First-principles data

DFT-r2SCAN run on CrFeSi2 in P2_1 finished: density = 5.87 g/cm³, energy above competing phases = 47 meV/atom, cohesive energy = 4.58 eV/atom, states at Fermi level = 0.23 per eV per atom
DFT-r2SCAN run on IrKRhSb2 in P4/nmm finished: density = 7.58 g/cm³, energy above competing phases = -1 meV/atom, cohesive energy = 4.16 eV/atom, states at Fermi level = 0.32 per eV per atom
DFT-r2SCAN run on RbMnTi2O6 in Immm finished: density = 3.94 g/cm³, energy above competing phases = 43 meV/atom, cohesive energy = 5.84 eV/atom
vdW-DF3-opt2 run on tetragonal zirconia finished: density = 6.06 g/cm³, energy above competing phases = 24 meV/atom; vs observed: density 6.1 g/cm³ (tetragonal, high-temperature form)
DFT-r2SCAN run on barium aluminum tantalate in Fm-3m finished: density = 7.58 g/cm³, energy above competing phases = 0 meV/atom
DFT-PBE run on lithium trifluoroberyllate in P2_12_12_1 finished: density = 1.99 g/cm³, energy above competing phases = 25 meV/atom, cohesive energy = 4.90 eV/atom
DFT-r2SCAN run on FH4Li5 in R3m finished: density = 0.97 g/cm³, energy above competing phases = 41 meV/atom, cohesive energy = 2.78 eV/atom
r2SCAN+U run on FeLiMnO4 in Imma finished: density = 4.26 g/cm³
r2SCAN+rVV10 run on gallium selenide in C2/m finished: density = 4.94 g/cm³, energy above competing phases = 78 meV/atom, cohesive energy = 3.47 eV/atom; vs observed: GaSe (phase not stated): density 5.03 g/cm³ (298 K)
DFT-r2SCAN run on HfCrSi in Pnma finished: density = 9.04 g/cm³, energy above competing phases = -27 meV/atom, cohesive energy = 5.44 eV/atom, states at Fermi level = 0.53 per eV per atom
DFT-r2SCAN run on AgF4Li in I4/mcm finished: density = 4.51 g/cm³, energy above competing phases = 32 meV/atom, cohesive energy = 3.18 eV/atom
DFT-PBE run on MgSn7 in I4/mmm finished: density = 6.54 g/cm³, cohesive energy = 2.93 eV/atom, states at Fermi level = 0.54 per eV per atom
r2SCAN+rVV10 run on AsHSi in R-3 finished: density = 3.28 g/cm³, cohesive energy = 3.44 eV/atom
DFT-PBE run on Ta2Nb3C3Te4 in P3m1 finished: density = 8.19 g/cm³, energy above competing phases = 40 meV/atom, cohesive energy = 6.37 eV/atom, states at Fermi level = 0.23 per eV per atom
r2SCAN+U run on LiCrVF6 in P-31c finished: density = 3.81 g/cm³, energy above competing phases = -26 meV/atom
r2SCAN+U run on CoNi2O4 in Pmma finished: density = 5.71 g/cm³
DFT-r2SCAN run on Au3CuSc4 in Im-3m finished: density = 9.166 g/cm³, mean distance to the nearest neighbour = 2.906 Å, lattice constant a = 6.711 Å, mean distance from Au to its 8 nearest neighbours = 2.906 Å, mean distance from Cu to its 8 nearest neighbours = 2.906 Å
r2SCAN+U+rVV10 run on RbNaMn2O4 in P21 finished: density = 4.47 g/cm³, energy above competing phases = 89 meV/atom
DFT-r2SCAN run on C3GaTi4 in P6_3/mmc finished: density = 5.18 g/cm³, energy above competing phases = -3 meV/atom, cohesive energy = 6.49 eV/atom, states at Fermi level = 0.22 per eV per atom
DFT-PBEsol run on B1 lithium chloride, +1.2% (001) biaxial strain finished: density = 2.137 g/cm³, mean distance to the nearest neighbour = 2.511 Å, shortest distance from Li to its first shell of neighbours = 2.511 Å, longest distance from Li to its first shell of neighbours = 2.561 Å, strain normal to the (001) plane = -0.756 %; vs observed: unstrained LiCl (rock-salt, Fm-3m): density 2.068 g/cm³ (298 K)
DFT-PBE run on scandium arsenate in Cmmm finished: density = 4.66 g/cm³, cohesive energy = 5.35 eV/atom
r2SCAN+U+rVV10 run on Cl3LiV in P6_322 finished: density = 2.76 g/cm³, energy above competing phases = 34 meV/atom
r2SCAN+D4 run on Br3IrTe6 in R-3c finished: density = 6.34 g/cm³, energy above competing phases = -34 meV/atom
r2SCAN+U run on F4MnTl in C2/c finished: density = 6.10 g/cm³, energy above competing phases = -35 meV/atom